Simulation summary

1. C11H11ClN2Sn in #2: r2SCAN+rVV10 C45 -3.2 GPa, C46 1.8 GPa, C56 -1.1 GPa
2. K2LiGaAs2 in Cmce: DFT-r2SCAN energy above the convex hull 0.0 meV per atom, cohesive energy Ec 2.70 eV per atom, crystallographic density Dx 3.41 g/cm3
3. Br4Cs2F2Pu in #12: r2SCAN+rVV10 NN Pu–F separation 2.08 Å, NN Pu–Br separation 2.79 Å, NN Cs–F separation 3.02 Å
4. C5H8BrIN2OS in #2: SevenNet-l3i5+D3(BJ) (machine-learned potential) bulk modulus 13 GPa
5. Pd4Sc3Sn in #229: the RPA on formation and cohesion (on r2SCAN's orbitals) (remark: from white Sn) E_f (RPA) -0.83 eV per atom
6. Yb2Ti2O7 in Fd-3m: DFT-r2SCAN E_f -3.44 eV per atom
7. Al3As5B2 in #44, (100) plane strained biaxially by +3%, remaining dimensions unchanged: DFT-HSE06 lowest zone-center optical phonon frequency (negative if imaginary) 85.08 cm^-1
8. BaCoO6Te in #5, 300 K: r2SCAN+U 100 × F_cubic/F_harmonic at classical thermal displacements 15, percent 4-phonon contribution to τ⁻¹ of heat-carrying phonons 5, off-diagonal contribution to lattice thermal conductivity in percent 3
9. LiBaN in Pnma: DFT-r2SCAN crystallographic density Dx 4.72 g/cm3, decomposition energy ΔEd (compound minus competing phases) 34 meV per atom, cohesive energy Ec 3.32 eV per atom
10. As2La6P3Te in #12: r2SCAN+rVV10 ε′(633 nm) 9.1, imaginary dielectric function ε2(633 nm) 7.4
11. CaIrMgSn in #36: DFT-r2SCAN reflectivity for light of wavelength 450 nm 42 %, reflectivity for light of wavelength 550 nm 44 %, reflectivity for light of wavelength 633 nm 52 %, reflectivity for light of wavelength 650 nm 54 %
12. TmNiSb(100)/FeSi(100) stack, fit 2: r2SCAN+rVV10 with HSE06 band edges (remark: 4f levels left out) valence band offset (TmNiSb relative to FeSi) 0.637 eV, conduction band offset (TmNiSb relative to FeSi) -0.436 eV
13. Co2Ti6Zn in #71: DFT-r2SCAN theoretical band gap Eg 0.00 eV
14. Ba2Ir3O12Sb in #5, 193Ir Mössbauer parameters: DFT-r2SCAN mean IS (vs. metallic Ir) 0.05 mm/s
15. Cu6Pd5Zn in #71: DFT-r2SCAN interband imaginary permittivity ε″ at 0.5 eV 40, interband imaginary permittivity ε″ at 0.75 eV 21, interband imaginary permittivity ε″ at 1 eV 23, interband imaginary permittivity ε″ at 1.25 eV 23, interband imaginary permittivity ε″ at 1.5 eV 24, interband imaginary permittivity ε″ at 2 eV 17
16. InNTi3 in #221, (001)-plane biaxial strain: +1%: PBEsol+DMFT maximum dynamically screened moment of a d shell in the paramagnetic state 0.274 μB, largest instantaneous d-shell magnetic moment 1.629 μB, QP mass enhancement 1.349
17. BFe2Ga2Y in #123: DFT-r2SCAN cell volume per atom 14.6 Å³ per atom
18. Hf3Al2 in P42/mnm: DFT-r2SCAN Hf 5d orbital occupancy per atom 3.1, hafnium 5d band centre (filled states only, Fermi level at zero) -1.49 eV, Al 3p orbital occupancy per atom 2.4, aluminum 3p band centre (filled states only, Fermi level at zero) -2.58 eV
19. Ra2SO in Imm2: r2SCAN-L cell volume per atom 29.8 Å³ per atom
20. BiNi3O6 in #19: r2SCAN+U+rVV10 (remark: the magnetic order is undecided) maximum local moment m_max 1.66 μB, μ0M 0.04 T, abs((N_↑ − N_↓)/(N_↑ + N_↓)) at EF 32 %, energetic preference for ferromagnetism over the lowest-lying alternative ordering -5 meV per magnetic atom
21. LaO6Sc3 in #57, NM calculation: r2SCAN+rVV10 crystallographic density Dx 4.89 g/cm3, cohesive energy Ec 7.25 eV per atom
22. ordered Mg1.5Zn0.5SnO3 in #99: DFT (LDA) effective mass of electrons 0.36 m_e
23. Zr2AuZn3 in Fmmm: DFT-r2SCAN g(EF) 0.54 per eV per atom
24. ordered MgSnAs1.5P0.5 in #5, n-type conduction: r2SCAN with spin–orbit coupling max. power factor/τ (T = 300 K) 9.7 ×10¹⁰ W/(m K² s), max. power factor/τ (T = 600 K) 37 ×10¹⁰ W/(m K² s), max. power factor/τ (T = 900 K) 67 ×10¹⁰ W/(m K² s)
25. BeP2Si in #21: DFT-r2SCAN cell volume per atom 16.7 Å³ per atom
26. Be4C6K6O19 in #148: DFT-r2SCAN C15 1.4 GPa
27. BaInSrZn6 in #164, ordering with P-3m1 symmetry, 0% of pairs unlike: BLYP (remark: doubtful: it includes the strain energy of another functional's geometry) energy relative to the ordered P3m1 structure -3.160 meV per atom
28. Ti5Pt4NiGe5 in R3m: DFT-PBEsol cell volume per atom 16.8 Å³ per atom
29. Sr3In2Ge in Cmcm: DFT-r2SCAN average atomic basin volume of strontium from Bader analysis 23.1 Å³, average atomic basin volume of indium from Bader analysis 45.6 Å³, average atomic basin volume of germanium from Bader analysis 41.8 Å³
30. LaRh2IrGa4 in R-3m: DFT-r2SCAN cell volume per atom 17.4 Å³ per atom
31. S5SeZr3 in #8: rVV10 cell volume per atom 23.6 Å³ per atom
32. scheelite CaO4W: DFT-HSE06 E_f -2.67 eV per atom [measured: formation enthalpy = -1645.2 kJ/mol (single crystal, 298 K)]